Calculated properties

Calculations on CsCdP (space group Cmcm) with r2SCAN, harmonic yield a ratio of the upper to the lower edge of the first phononic band gap (r2SCAN, 1 if gapless) of 1.95, a r2SCAN-calculated energy of zero-point motion of 21.9 meV/atom and a r²SCAN-calculated S_vib at 298 K of 146.4 J/(mol K).